DFT results

crystal & symmetry & method & remark & result \\
\hline
monoclinic ammonium dithiocarbamate (NH$_{4}$CH$_{2}$NS$_{2}$) & Cc & r²SCAN+rVV10 & - & conventional cell volume (Z = 8) 976.8 Å³ \\
rhombohedral CaMg$_{2}$Ni$_{9}$ intermetallic & R$\bar{3}$m & DFT (r2SCAN) & - & conventional cell volume (hexagonal axes) 469.8 Å³; number of formula units Z 3 \\
orthorhombic magnesium titanium oxide (MgTi$_{3}$O$_{4}$) & Pnma & r²SCAN+U & - & conventional cell volume (32 atoms) 331.2 Å³ \\
orthorhombic zirconium hafnium silicide (ZrHf$_{7}$Si$_{8}$) & Cmmm & PET-OMat-S (machine-learned potential) & - & conventional cell volume (32 atoms) 571.1 Å³ \\
sylvanite AgAuTe$_{4}$ & - & DFT (r2SCAN) & - & conventional cell volume (12 atoms) 352.4 Å³; volume per atom 29.36 Å³ \\
In3AlSb3As & Pmmm & DFT (PBE) & - & conventional cell volume 211.5 Å³; number of atoms in the cell 8; volume per atom 26.44 Å³ \\
Ag5Ge & Amm2 & DFT (r2SCAN) & - & conventional cell volume (Z = 2) 207.6 Å³ \\
tetragonal Mn$_{3}$Pd$_{2}$ intermetallic & P4/mmm & PET-OMat-S (machine-learned potential) & not the ground state & conventional cell volume (Z = 2) 147.1 Å³ \\
alpha-sodium tetraborate & P$\bar{1}$ & hybrid DFT (HSE06) & - & conventional cell volume (Z = 4) 597.5 Å³ \\
cubic zinc cadmium selenide (Zn$_{3}$CdSe$_{4}$) & P$\bar{4}$3m & PET-OMAD-S+D3(BJ) (machine-learned potential) & - & conventional cell volume 183.9 Å³; number of formula units Z 1; volume per atom 22.99 Å³ \\
triclinic titanium telluride (Ti$_{2}$Te$_{3}$) & P$\bar{1}$ & r²SCAN+rVV10 & - & conventional cell volume (Z = 4) 509.0 Å³ \\
tetragonal CdAg$_{2}$GeTe$_{4}$ & I$\bar{4}$2m & r²SCAN+SOC & - & conventional cell volume 517.0 Å³; number of atoms in the cell 16 \\
tetragonal titanium zirconium chromium nitride (TiZrCrN$_{3}$) & I4mm & DFT (PBE) & - & conventional cell volume 125.1 Å³; number of formula units Z 2; volume per atom 10.43 Å³ \\
hexagonal neptunium palladium arsenide (NpPdAs) & P6$_{3}$/mmc & DFT (r2SCAN) & - & conventional cell volume (Z = 2) 126.5 Å³; volume per atom 21.08 Å³ \\
orthorhombic bismuth oxytelluride (Bi$_{2}$O$_{2}$Te) & Fmmm & PBE+D3 & - & conventional cell volume 417.1 Å³; number of atoms in the cell 20 \\
monoclinic SnCdCu$_{2}$SeTe$_{3}$ & Cm & DFT-LDA & - & conventional cell volume 440.9 Å³; number of formula units Z 2 \\
Laves phase CsBi2 & Fd-3m & hybrid DFT (HSE06) & - & conventional cell volume 929.3 Å³; number of formula units Z 8 \\
rhombohedral Pd$_{3}$In intermetallic & R$\bar{3}$m & DFT (PBEsol) & - & conventional cell volume (hexagonal axes, Z = 3) 187.6 Å³ \\
monoclinic MoWS$_{2}$Se$_{2}$ & Pm & r²SCAN+D3(BJ) & - & conventional cell volume (12 atoms) 231.5 Å³; volume per atom 19.29 Å³ \\
cubic MgLaNi$_{4}$ intermetallic & F$\bar{4}$3m & PET-OMAD-S (machine-learned potential) & - & conventional cell volume (Z = 4) 347.5 Å³ \\
hexagonal barium zinc silicide (BaZnSi) & P6$_{3}$/mmc & DFT (r2SCAN) & - & conventional cell volume (Z = 4) 321.7 Å³ \\
trigonal barium titanium manganese selenide (Ba$_{2}$TiMnSe$_{6}$) & P$\bar{3}$m1 & SevenNet-0 (machine-learned potential) & not the ground state & conventional cell volume 267.2 Å³; number of atoms in the cell 10 \\
MgBe3S3Se & Pmm2 & DFT (PBEsol) & - & conventional cell volume (8 atoms) 133.9 Å³; volume per atom 16.74 Å³ \\
orthorhombic PtIr intermetallic & Pmmn & DFT (PBEsol) & - & conventional cell volume 58.17 Å³; number of atoms in the cell 4 \\
rutile hafnium oxide & P4$_{2}$/mnm & revPBE & - & conventional cell volume (6 atoms) 78.51 Å³ \\
Sr2AgAuO4 & C2/m & DFT (r2SCAN) & - & conventional cell volume 249.9 Å³; number of formula units Z 2 \\
monoclinic Sr$_{4}$As$_{2}$ClBr & P2/m & hybrid DFT (HSE06) & - & conventional cell volume 260.7 Å³; number of formula units Z 1 \\
Y2Cu2Sn & Cmmm & DFT (r2SCAN) & - & conventional cell volume 212.4 Å³; number of formula units Z 2 \\
trigonal Zn$_{2}$SSe & P3m1 & PBE+D3 & - & conventional cell volume 84.87 Å³; number of formula units Z 1 \\
trigonal AlGeP & P3m1 & DFT (r2SCAN) & - & conventional cell volume (6 atoms) 128.0 Å³; volume per atom 21.33 Å³ \\
cubic palladium monogermanide (PdGe) & P2$_{1}$3 & DFT (PBEsol) & - & conventional cell volume (8 atoms) 123.9 Å³; volume per atom 15.49 Å³ \\
hexagonal Hf$_{3}$Co$_{2}$Cu$_{3}$ intermetallic & P$\bar{6}$2m & DFT (r2SCAN) & - & conventional cell volume 122.1 Å³; number of formula units Z 1 \\